Simulation summary

| crystal | space group | theory | remark | result |
|---|---|---|---|---|
| FeCo$_2$Pt | No. 25 | DFT (r2SCAN) | another spin order may be lower | magnetic moment 6.84 μB per formula unit |
| chalcopyrite InGaP$_2$ | - | r²SCAN+rVV10 | - | total magnetic moment 0.00 μB/formula unit |
| Cs2LiMnI6 | P-3m1 | DFT (PBEsol) | another spin order may be lower | total magnetic moment per formula unit 4.0 μB |
| ZnMnS2 | P3m1 | r²SCAN+rVV10 | - | total magnetization 0.00 μB per formula unit |